{"compound": "CdZnTe2", "space_group": "P3m1, No. 156", "method": "DFT (PBEsol)", "cell volume V [Å³]": 123.0, "number of formula units Z": 1}
{"compound": "Ca2SnSiO4I2", "space_group": "P-1", "method": "r2SCAN+rVV10", "conventional cell volume [Å³]": 430.2, "number of formula units Z": 2}
{"compound": "Y2AlVO6", "space_group": "P21/c, No. 14", "method": "r2SCAN+U", "volume of the unit cell [Å³]": 214.6, "number of atoms in the cell": 20}
{"compound": "Rh5GaP", "space_group": "P4/mmm, No. 123", "method": "optB88-vdW", "volume of the conventional unit cell (Z = 1) [Å³]": 100.0}
{"compound": "CaAg6F12", "space_group": "P1", "method": "r2SCAN meta-GGA", "unit cell volume [Å³]": 287.7, "number of atoms in the cell": 19}
{"compound": "HfGeZr2O8", "space_group": "I-42m, No. 121", "method": "DFT (PBE)", "volume of the conventional unit cell [Å³]": 267.3, "number of formula units Z": 2}
{"compound": "Cs3RbCaCr3Br6Cl6", "space_group": "R-3, No. 148", "method": "r2SCAN+rVV10", "unit cell volume (hexagonal axes) [Å³]": 1721, "number of atoms in the cell": 60}
{"compound": "SnIrTe", "space_group": "P21/c, No. 14", "method": "r2SCAN+rVV10", "unit cell volume (12 atoms) [Å³]": 269.0, "volume per atom [Å³]": 22.42}
{"compound": "HoCo2Ge2", "space_group": "I4/mmm, No. 139", "method": "r2SCAN meta-GGA", "conventional cell volume [Å³]": 156.2, "number of atoms in the cell": 10}
{"compound": "KTaN2", "space_group": "I-42d", "method": "HSE06 hybrid DFT", "unit-cell volume [Å³]": 295.6, "number of formula units Z": 4}
{"compound": "La2HfZrGe2", "space_group": "Immm, No. 71", "method": "r2SCAN+D3(BJ)-ATM+SOC", "volume of the unit cell (12 atoms) [Å³]": 299.4}
{"compound": "Co2Fe3", "space_group": "C2/m, No. 12", "method": "r2SCAN meta-GGA", "unit cell volume [Å³]": 114.2, "number of formula units Z": 2, "volume per atom [Å³]": 11.42}